DFT results

Q: What does r²SCAN give for trigonal AlGeO3 (P-31m)?
A: The energy above the ground-state hull is 19 meV per atom, the cohesive energy of the solid is 5.66 eV/atom and the density ρ is 4.21 g/cc.

Q: What does r2SCAN+rVV10 give for monoclinic Cs4PbO3 (P2_1)?
A: The energy above the ground-state hull is 26 meV per atom, the cohesive energy of the solid is 3.20 eV/atom, the density ρ is 5.73 g/cc and the formation energy with SOC is -1.341 eV/atom.

Q: What does r²SCAN give for orthorhombic SrPdO3 (C222_1)?
A: The energy above the ground-state hull is 9 meV per atom, the cohesive energy of the solid is 4.50 eV/atom and the density ρ is 6.19 g/cc.

Task: estimate the r²SCAN result for monoclinic Ba2SrTc2N6 (C2/m).
Answer: energy above the ground-state hull 8 meV per atom, cohesive energy of the solid 5.02 eV/atom and density ρ 5.06 g/cc

Task: estimate the r2SCAN+rVV10 result for monoclinic C7H3Li2NO4 (C2/c).
Answer: energy above the ground-state hull 186 meV per atom, cohesive energy of the solid 5.50 eV/atom and density ρ 1.69 g/cc

Q: What does r²SCAN give for AgBO2 (Cc)?
A: The energy above the ground-state hull is 63 meV per atom, the cohesive energy of the solid is 5.31 eV/atom and the density ρ is 4.38 g/cc.

Q: What does r2SCAN+rVV10 give for Ba2SrAl2Sb4 (C2/m)?
A: The energy above the ground-state hull is 15 meV per atom, the cohesive energy of the solid is 3.70 eV/atom, the density ρ is 4.99 g/cc and the formation energy with SOC is -0.916 eV/atom.

Q: What does r2SCAN+rVV10 give for tetragonal ZnInAlSe4 (I-4)?
A: The energy above the ground-state hull is 2 meV per atom, the cohesive energy of the solid is 3.55 eV/atom and the density ρ is 4.93 g/cc.

Task: estimate the r2SCAN+rVV10 result for rhombohedral K3La3ZrSe8 (R-3m).
Answer: energy above the ground-state hull 31 meV per atom, cohesive energy of the solid 4.84 eV/atom and density ρ 4.28 g/cc

Task: estimate the r2SCAN+U result for orthorhombic Na2AgMnF8 (Cmmm).
Answer: energy above the ground-state hull 28 meV per atom and density ρ 3.71 g/cc

Task: estimate the r2SCAN+U result for ZnMnSiO5 (P-1).
Answer: energy above the ground-state hull 76 meV per atom and density ρ 4.60 g/cc

Q: What does r²SCAN give for monoclinic Li3CeBi2Se6 (C2/m)?
A: The energy above the ground-state hull is 0.0 meV per atom, the cohesive energy of the solid is 3.56 eV/atom and the density ρ is 5.88 g/cc.